{"formula": "DyPt3B", "sg": "P4mm, No. 99", "xc": "DFT-r2SCAN", "G-modulus [GPa]": 62.6, "Young's modulus of elasticity [GPa]": 170, "Poisson's ratio ν": 0.36, "crystallographic density Dx [g/cm^3]": 16, "bulk modulus (K) [GPa]": 198, "universal elastic anisotropy (AU)": 0.72}
{"formula": "AgAl3As2Te2", "sg": "P-4m2, No. 115", "xc": "HSE06 with spin–orbit coupling", "relaxation-time-normalized electrical conductivity of the undoped crystal at 900 K [×10¹⁸ per Ω m s]": 0.0013}
{"formula": "ScInS2", "sg": "R3m, No. 160", "case": "valence-band holes", "xc": "HSE06 with spin–orbit coupling", "thermopower S with 1e+18 carriers/cm³ at 300 K [uV/K]": 382, "thermopower S with 1e+19 carriers/cm³ at 300 K [uV/K]": 193, "thermopower S with 1e+20 carriers/cm³ at 300 K [uV/K]": 58}
{"formula": "PbHgS2", "sg": "Pmc21, No. 26", "xc": "PET-OMat-S (machine-learned potential)", "lowest zone-centre optic mode frequency (negative when imaginary) [cm⁻¹]": 16.91}
{"formula": "Ti2ZnGe3", "sg": "Amm2, No. 38", "xc": "DFT-PBEsol", "V/N [Å^3/atom]": 15}
{"formula": "NbO2", "sg": "P21/c", "case": "(10-1) surface, ending in O over O and Nb, from the bulk band edges", "xc": "DFT-r2SCAN", "surface electron affinity χ [eV]": 4.7}
{"formula": "GdMgB5O10", "sg": "P21/c", "xc": "DFT-r2SCAN", "5d-projected electron count per Gd site in the occupied bands": 1.1, "centre of gravity of the occupied Gd 5d states with respect to the top of the valence band [eV]": -2.83, "4f-projected electron count per Gd site in the occupied bands": 7.1, "centre of gravity of the occupied Gd 4f states with respect to the top of the valence band [eV]": -2.38, "2p-projected electron count per B site in the occupied bands": 1.1, "centre of gravity of the occupied B 2p states with respect to the top of the valence band [eV]": -5.12}
{"formula": "Mg-terminated KMgF3(001) (cubic perovskite type)–W(110) interface", "xc": "r²SCAN+rVV10 with HSE06 band edges", "φBn [eV]": 4.30}
{"formula": "bismuth selenide bromide", "sg": "Pnma, No. 62", "xc": "r²SCAN+rVV10", "hole eff. mass (c direction) [m_e]": 0.84, "hole effective mass along the b axis [m_e]": 1.3, "hole effective mass along a [m_e]": 2.0}
{"formula": "Aurivillius-phase Bi2W2O9", "sg": "Pbcn, No. 60", "case": "O_i defect, in the growth that favours it most", "xc": "r²SCAN with HSE06 band edges", "remark": "further charges may be stable", "formation energy with the Fermi level at midgap [eV]": 2.75}
{"formula": "HfZr2TiO8", "sg": "Cmm2", "xc": "GW (G0W0@HSE06)", "calculated band gap [eV]": 4.8}
{"formula": "Sc2TiPtN", "sg": "P4/mmm, No. 123", "xc": "DFT-r2SCAN", "DOS at EF with SOC [per eV per atom]": 0.60, "cohesion energy calculated with SO coupling [eV atom⁻¹]": 5.88}